## GaZr3N (Cmcm)
DFT-r2SCAN results
Fermi-surface rms of the electron group velocity: 0.43 ×10⁶ m/s
logarithmic average phonon frequency ω_log: 21 meV
ħω̄_2: 26 meV
electron-phonon coupling constant λ times mean square phonon energy: 270 meV²
phonon energy at which the cumulative electron-phonon coupling λ(ω) reaches half its total: 20 meV
phonon cutoff energy: 64 meV

## MoSi2-type CuZr2
DFT-r2SCAN results
Fermi-surface rms of the electron group velocity: 0.46 ×10⁶ m/s
logarithmic average phonon frequency ω_log: 9.7 meV
ħω̄_2: 14 meV
electron-phonon coupling constant λ times mean square phonon energy: 93 meV²
phonon energy at which the cumulative electron-phonon coupling λ(ω) reaches half its total: 9.0 meV
phonon cutoff energy: 28 meV